I-43m Ca4Al6O13(100) on Cmce Ba5Sb4(100)
functional: r²SCAN+rVV10 with HSE06 band edges
VBO (Ca$_{4}$Al$_{6}$O$_{13}$ − Ba$_{5}$Sb$_{4}$): -3.54 eV
CBO (Ca$_{4}$Al$_{6}$O$_{13}$ − Ba$_{5}$Sb$_{4}$): 1.34 eV

tetragonal ZrOS in P4/nmm, (101) surface, ending in S over O
functional: DFT-r2SCAN
filled surface-state level above E$_{v}$: 0.15 eV
mean of the two principal surface stresses (tension positive): 4.1 N/m

FeTiSbO6 in P42nm
functional: Boltzmann equation in r²SCAN+U
remark: without scattering by spins
κ$_{lat}$ anisotropy ratio (max/min) at 300 K from BTE calculations using r2SCAN with a Hubbard U correction: 1.13
minimum over directions of the lattice thermal conductivity κ$_{l}$ at 300 K from Boltzmann transport using r2SCAN with a Hubbard U correction: 13.52 W/m·K
κ$_{l}$,avg at T = 300 K from r²SCAN+U: 14.09 W/m·K

Zr2Cu2In in Cmmm
functional: DFT-r2SCAN
EFG tensor eigenvalue V$_{zz}$ for Zr: -4.06 ×10²¹ V/m²
asymmetry parameter of the electric field gradient at Zr: 0.53
modulus of the zirconium nuclear quadrupole coupling e²Qq/h: 17.3 MHz
highest-frequency Zr NQR line: 4.94 MHz
EFG tensor eigenvalue V$_{zz}$ for Cu: 4.06 ×10²¹ V/m²
asymmetry parameter of the electric field gradient at Cu: 0.64